{"formula": "Se7 Te1 V1 W3", "sg": "P3m1", "xc": "mBEEF", "remark": "another spin order may be lower", "total spin moment [μB per formula unit]": 1.03}
{"formula": "CoFeB2", "sg": "Amm2", "xc": "GGA-PBEsol", "remark": "other calculations of this phase find no net moment", "magnetic moment per formula unit [μB]": 0.63}
{"formula": "NbV3O8", "sg": "P2/m", "xc": "r²SCAN", "total spin moment [μB per formula unit]": 4.00}
{"formula": "Cu2 In1 Zr2", "sg": "P4₂/mnm", "xc": "r²SCAN", "net magnetic moment [μB per formula unit]": 0.8}
{"formula": "Li1 Mn1 S4 Zr1", "sg": "Imma", "xc": "HSE", "remark": "another spin order may be lower", "total magnetic moment [μB per formula unit]": 4.00}
{"formula": "C1 Ga2 V2", "sg": "P3̄m1", "xc": "r²SCAN", "total magnetic moment per formula unit [μB]": 0.00}
{"formula": "La1 Li1 Pb1 Se3", "sg": "Imm2", "xc": "r²SCAN+rVV10", "total magnetic moment [μB/formula unit]": 0.00}
{"formula": "magnesium sulfide", "sg": "Cmmm", "xc": "r²SCAN+rVV10", "total magnetic moment per formula unit [μB]": 0.00}
{"formula": "MnHfO3", "sg": "R-3", "xc": "r²SCAN+U", "magnetic moment per formula unit [μB]": 0.00}
{"formula": "As1 Cd1 Cs1", "sg": "P6̄m2", "xc": "r²SCAN", "magnetic moment [μB per formula unit]": 0.00}
{"formula": "Al1 H3 La2 Si1", "sg": "Amm2", "xc": "r²SCAN", "total magnetic moment [μB per formula unit]": 0.00}
{"formula": "V2Te3", "sg": "R-3", "xc": "optB86b-vdW", "remark": "another spin order may be lower", "magnetic moment per formula unit [μB]": 4.05}
{"formula": "In2BiSe", "sg": "P21/c", "xc": "r²SCAN+rVV10", "total magnetic moment per formula unit [μ_B]": 0.00}
{"formula": "LiMnF3", "sg": "Pccn", "xc": "GGA-PBE", "remark": "another spin order may be lower", "total magnetization [μB per formula unit]": 5.0}
{"formula": "Ba2 Pd3 Zn14", "sg": "R3m", "xc": "r²SCAN", "total magnetic moment per formula unit [μB]": 0.00}
{"formula": "Rh5Co7", "sg": "P3m1", "xc": "GGA-PBEsol", "remark": "another spin order may be lower", "total magnetic moment per formula unit [μ_B]": 14.27}
{"formula": "Au4 V1", "sg": "C2/m", "xc": "vdW-DF-C09", "total magnetization [μB per formula unit]": 0.00}
{"formula": "Cu9 Mn1 Nb2", "sg": "P4/mmm", "xc": "r²SCAN", "remark": "not the ground state", "total spin moment per formula unit [μB]": 6.44}
{"formula": "Rb2 S6 Tb3 Tl1", "sg": "C2/m", "xc": "HISS", "remark": "another spin order may be lower", "magnetic moment per formula unit [μB]": 18.0}
{"formula": "K2NiF4-type Sr₂CrO₄", "xc": "r²SCAN", "total magnetic moment [μB per formula unit]": 0.00}
{"formula": "NiS2", "sg": "Pnnm", "xc": "r²SCAN", "magnetic moment [μB/formula unit]": 0.00}
{"formula": "Al1 P2 Sc1", "sg": "Pnma", "xc": "r²SCAN+rVV10", "magnetic moment [μB/formula unit]": 0.00}
{"formula": "MgZnGa", "sg": "P63mc", "xc": "r²SCAN", "total spin moment [μB per formula unit]": 0.00}
{"formula": "Ba1 Ge1 Mg1", "sg": "P4/nmm", "xc": "r²SCAN", "magnetic moment per formula unit [μB]": 0.00}